HSE06 gives the $\mathrm{N_{O}}$–$\mathrm{Zr_{Si}}$ complex in α-quartz silica a net spin moment (charge +2) of 1 μB, a net spin moment (charge +1) of 0 μB, a net spin moment (charge 0) of 1 μB and a net spin moment (charge -1) of 0 μB.

HSE06 gives the $\mathrm{Be_{Ga}}$–$\mathrm{Se_{As}}$ complex in zinc-blende gallium arsenide (F$\bar{4}$3m, no. 216) a net spin moment (charge 0) of 0 μB.

HSE06 predicts that the $\mathrm{Te_{As}}$–$\mathrm{H_{i}}$ complex in CuAu-type InGaAs$_{2}$ (ordered alloy) has a net spin moment (charge +2) of 0 μB.

HSE06 predicts that the $\mathrm{Au_{Si}}$–$\mathrm{Bi_{Si}}$ complex in diamond cubic silicon (remark: another spin is within 0.1 eV) has a net spin moment (charge +1) of 3 μB and a net spin moment (charge 0) of 0 μB.

HSE06 gives P on Ge's site next to a vacancy of Ge in zinc-blende SiGe (F-43m) (an ordered alloy) (remark: P_Ge–v_Ge(-1) can rearrange into a lower defect; the host may rearrange around P_Ge–v_Ge(-1); P_Ge–v_Ge can rearrange into a lower defect) a net spin moment (charge -1) of 0 μB.

HSE06 predicts that the $\mathrm{S_{O}}$–$\mathrm{Ti_{Hf}}$ complex in monoclinic hafnium oxide (P2$_{1}$/c, no. 14) has a net spin moment (charge +4) of 0 μB, a net spin moment (charge +2) of 0 μB, a net spin moment (charge 0) of 0 μB, a net spin moment (charge -1) of 1 μB and a net spin moment (charge -2) of 2 μB.

HSE06 gives the $\mathrm{Zn_{Al}}$–$\mathrm{Zn_{Al}}$ complex in alpha-alumina (remark: another spin is within 0.1 eV) a net spin moment (charge +2) of 4 μB and a net spin moment (charge +1) of 3 μB.

HSE06 predicts that the $\mathrm{Ga_{Si}}$–$\mathrm{V_{Si}}$ complex in 4H-silicon carbide (remark: Ga_Si–v_Si can rearrange into a lower defect; another spin is within 0.1 eV) has a net spin moment (charge -3) of 2 μB.

HSE06 gives the $\mathrm{Ge_{La}}$–$\mathrm{Si_{La}}$ complex in hexagonal lanthanum oxide a net spin moment (charge +2) of 0 μB, a net spin moment (charge 0) of 0 μB and a net spin moment (charge -2) of 0 μB.

HSE06 predicts that the $\mathrm{N_{O}}$–$\mathrm{Sr_{La}}$ complex in rhombohedral lanthanum aluminate (remark: N_O–Sr_La(+5) may not be converged) has a net spin moment (charge +5) of 1 μB.